Calculated properties

Calculations on B2AsSb [P-4m2] (+1.2% biaxial strain in the (001) plane) with GGA-PBEsol yield a minimum optical phonon frequency ω_min at the Γ point (imaginary modes negative) of 153.8 1/cm.